| compound | space group | functional | remark | result |
|---|---|---|---|---|
| NaLiSi2O5 | Pc | r2SCAN meta-GGA | - | volume of the unit cell 216.0 Å³; number of atoms in the cell 18 |
| BrF₃ (bromine(III) fluoride) | #36 | DFT-LDA | doubtful: it relaxed to a cell whose proportions differ from the given one's by over 8% | unit cell volume (Z = 4) 214.7 Å³; volume per atom 13.42 Å³ |